Computed values

formula  theory  segregation free energy at grain boundaries (ΔF_seg) [eV]  ΔE_seg (deepest site) [eV]  ΔV per solute atom [Å3]
Ti impurity in Pt at T = 500 K  DFT (r2SCAN)  -0.036  -0.182  -0.824
Cd in Ag at 600 K  DFT (r2SCAN)  -0.092  -0.148  2.56
Mn impurity in HCP Co at T = 850 K  DFT (r2SCAN)  -0.444  -0.409  3.158
In impurity in Rh at T = 500 K  DFT (r2SCAN)  -0.548  -0.780  5.347
Mn impurity in Cu at T = 550 K  DFT (r2SCAN)  -0.234  -0.346  3.48